triclinic Cu2AgSiF8 (space group P-1) was studied in r2SCAN+U, where its magnetic moment equals 0.1 μ_B/atom.

Within r2SCAN+rVV10, tetragonal Sn2CdMgP4 (space group I-4) (absolute temperature 300 K) is found to have a frequency at 50% cumulative lattice thermal conductivity of 39 cm⁻¹ and a frequency at 90% cumulative lattice thermal conductivity of 77 cm⁻¹.

triclinic C18H15ClF3NO (space group P1) was studied in rVV10 (remark: doubtful: the cell isn't fully relaxed), where its hole conductivity effective mass (directional harmonic mean) equals 4.879 m_e, its G_Hill equals 5.25 GPa, its E_VRH equals 13.94 GPa and its isotropic Poisson ratio (VRH) equals 0.329.

Within r2SCAN+U, the (001) triclinic CoBaP2O7 surface (space group P-1) (terminated by BaO over PO2, from the bulk band edges) is found to have a VBM depth below vacuum of 5.8 eV.

RuCu4Zn5 (space group Pmmm) was studied in r2SCAN (remark: metallic, and in good metals electrons carry most of the heat), where its K/μ equals 3.40, its longitudinal sound velocity equals 4.75 km s⁻¹, its transverse wave speed c_T equals 2.18 km s⁻¹, its v_m equals 2.46 km s⁻¹, its T_D equals 314 K and its κ_L,min equals 0.93 W/m-K.

Within r2SCAN, rhombohedral In2AgF7 (space group R-3m) is found to have a compression modulus of 92 GPa.

rhombohedral AlCdSbTe (space group R3m) was studied in MS2 (remark: doubtful: it includes the strain energy of another functional's geometry), where its enthalpy of formation equals -0.3 eV per atom.

monoclinic CuPd8V2 (space group C2/m) was studied in r2SCAN with spin–orbit coupling, where its E_MCA equals 0.12 meV per magnetic atom, its magnetic hardness parameter √(K/(μ₀M_s²)) equals 2.07, its theoretical (BH)_max equals 14 kJ/m³ and its magnetic polarization J (spin only) equals 0.26 T.

Within HSE06, monoclinic Np4Na3O12 (space group C2/c) is found to have a calculated smallest direct band-gap energy E_g,dir of 2.80 eV.

Within a dielectric-dependent hybrid with spin–orbit coupling, the interface of Ca0.5Pb0.5Hf0.25Ti0.75O3 with BiGa0.75Sc0.25O3 on a (001) BaTiO3 substrate (remark: this method failed a lab check: barrier for electrons) is found to have a conduction band offset of BiGa0.75Sc0.25O3 with respect to Ca0.5Pb0.5Hf0.25Ti0.75O3 of 0.397 eV.

tetragonal Ni4RbAs3 (space group P4/mmm) was studied in r2SCAN, where its electric field gradient V_zz at Rb equals -4.12 ×10²¹ V/m², its Rb-site field-gradient asymmetry parameter equals 0.00, its magnitude of the Rb quadrupole coupling constant equals 13.3 MHz, its highest Rb NQR frequency equals 6.66 MHz, its electric field gradient V_zz at Ni equals -1.64 ×10²¹ V/m² and its Ni-site field-gradient asymmetry parameter equals 0.04.

Within r2SCAN, the (110) tetragonal Co9Si4B2 surface (space group I-42m) (terminated by 2 Co over Si and, on the other side, terminated by CoSi2 over 2 Co) is found to have an average surface energy of 2.43 J m-2 and an average tensile surface stress (τ_11 + τ_22)/2 of 2.2 N/m.

Within PBEsol, rhombohedral FeMgCl6 (space group R-3) (non-spin-polarized) is found to have a lattice constant a of 5.874 Å, a c of 15.75 Å, a mass per unit volume of 3.099 g cm⁻³ and a ⟨d_NN⟩ of 2.256 Å.

orthorhombic HfCrCuS4 (space group Imma) was studied in r2SCAN, where its energy above the hull (EAH) equals 0.0 meV per atom, its cohesive energy of the solid equals 4.91 eV per atom, its mass per unit volume equals 5.38 g cm⁻³ and its energy of formation including the spin-orbit interaction equals -1.252 eV per atom.

A neutral vacant cobalt site in monoclinic Co2NbB (space group P2_1/c) (in the cobalt-rich limit, 4e position at fractional coordinates 0.28, 0.56, 0.85) was studied in r2SCAN, where its unrelaxed E_form equals 2.22 eV and its change in total magnetic moment equals 0.8 Bohr magnetons.

rhombohedral Cu2Li3Br6 (space group R-3m) was studied in HSE06, where its calculated bandgap energy equals 0.0 eV.

Within r2SCAN+rVV10, triclinic CuP15 (space group P-1) is found to have an enthalpy of formation of 0.0 eV per atom.

Within r2SCAN, tetragonal In3Gd5 (space group I4/mcm) is found to have a number of electrons in occupied 5p states per In atom of 2.4 and a band center ε_5p − E_F of occupied In states of -1.30 eV.

Holes in the valence band of cubic Sn2In2O7 (space group Fd-3m) was studied in r2SCAN with spin–orbit coupling (remark: The undoped crystal's own electrons and holes change the coefficient by 10 μV/K or more up to 10¹⁸ per cm³ at 900 K, and the second set's often at heavier doping and lower temperature too. Those values hang on the gap, and on giving electrons and holes the same relaxation time. r2SCAN usually makes a gap too narrow. HSE06 gives these bands a gap of 1.96 eV), where its S (300 K, doping 1e+18 cm⁻³) equals 663 μV/K, its S (300 K, doping 1e+19 cm⁻³) equals 465 μV/K, its S (300 K, doping 1e+20 cm⁻³) equals 272 μV/K and its S (300 K, doping 1e+21 cm⁻³) equals 105 μV/K.

Within PBEsol, Sr4Ir4AlGaSi2 (space group I4mm) is found to have a V/N of 23 Å³ per atom.

Within r2SCAN, KCN4HO5 (space group Cc) is found to have an electric field gradient V_zz at H of 3.03 ×10²¹ V/m², a H-site field-gradient asymmetry parameter of 0.23, a magnitude of the H quadrupole coupling constant of 0.209 MHz and a highest H NQR frequency of 0.169 MHz.

Within r2SCAN, YCo4Al (space group F-43m) is found to have a lightness in the CIE L*a*b* color space of 81, a CIELAB red-green coordinate a* of -1, a CIE b* of 5 and a colour coordinate C* (CIELAB) of 5.

K3RbSeTe (space group R3m) was studied in PBEsol, where its V/N equals 42 Å³ per atom.

Within r2SCAN, an arsenic substitutional on gallium in a-InGaZnO4 (avg. over sites) (remark: the same calculation in HSE06 failed its lab check; a learned potential made the glass) is found to have a (+2/+1) CTL above the VBM of 1.86 eV, a (+1/0) CTL above the VBM of 0.69 eV and a (+2/0) CTL above the VBM of 1.41 eV.